[r2SCAN + SOC] Mg₂HfZrN₄ (P2/m): undoped conductivity over relaxation time (900 K) = 0.0016 ×10¹⁸ per Ω m s
[r2SCAN + SOC] AuP (Imma) (remark: The undoped crystal's own electrons and holes change the coefficient by 10 μV/K or more up to 10¹⁸ per cm³ at 600 K and up to 10¹⁹ at 900 K, and the second set's often at heavier doping and lower temperature too. Those values hang on the gap, and on giving electrons and holes the same relaxation time. r2SCAN usually makes a gap too narrow. HSE06 gives these bands a gap of 1.19 eV): undoped conductivity over relaxation time (600 K) = 0.0075 ×10¹⁸ per Ω m s, undoped conductivity over relaxation time (900 K) = 0.16 ×10¹⁸ per Ω m s
[r2SCAN + SOC] SrMg₂As₂ (P3̄m1): undoped conductivity over relaxation time (a, 900 K) = 0.00060 ×10¹⁸ per Ω m s, undoped conductivity over relaxation time (c, 900 K) = 0.00025 ×10¹⁸ per Ω m s
[HSE06 + SOC] Hg₂CdTeSe₂ (Cmc2₁): undoped conductivity over relaxation time (a, 300 K) = 0.0036 ×10¹⁸ per Ω m s, undoped conductivity over relaxation time (a, 600 K) = 0.16 ×10¹⁸ per Ω m s, undoped conductivity over relaxation time (a, 900 K) = 0.65 ×10¹⁸ per Ω m s, undoped conductivity over relaxation time (b, 300 K) = 0.0040 ×10¹⁸ per Ω m s, undoped conductivity over relaxation time (b, 600 K) = 0.17 ×10¹⁸ per Ω m s, undoped conductivity over relaxation time (b, 900 K) = 0.69 ×10¹⁸ per Ω m s
[HSE06 + SOC] luzonite-type InGa₃As₄: undoped conductivity over relaxation time (600 K) = 0.00055 ×10¹⁸ per Ω m s, undoped conductivity over relaxation time (900 K) = 0.018 ×10¹⁸ per Ω m s
[HSE06 + SOC] AgAuTeSe₃ (P2₁/m): undoped conductivity over relaxation time (third, 300 K) = 0.0038 ×10¹⁸ per Ω m s, undoped conductivity over relaxation time (third, 600 K) = 0.17 ×10¹⁸ per Ω m s, undoped conductivity over relaxation time (third, 900 K) = 0.80 ×10¹⁸ per Ω m s
[r2SCAN + SOC] BaCa2Ti2H14 (I4/mmm): undoped conductivity over relaxation time (a, 900 K) = 0.00019 ×10¹⁸ per Ω m s, undoped conductivity over relaxation time (c, 900 K) = 7.7e-05 ×10¹⁸ per Ω m s
[r2SCAN + SOC] Mo₂SeS₃ (P6̄m2) (remark: The undoped crystal's own electrons and holes change the coefficient by 10 μV/K or more up to 10¹⁹ per cm³ at 900 K, and the second set's often at heavier doping and lower temperature too. Those values hang on the gap, and on giving electrons and holes the same relaxation time. r2SCAN usually makes a gap too narrow): undoped conductivity over relaxation time (a, 600 K) = 0.0035 ×10¹⁸ per Ω m s, undoped conductivity over relaxation time (a, 900 K) = 0.091 ×10¹⁸ per Ω m s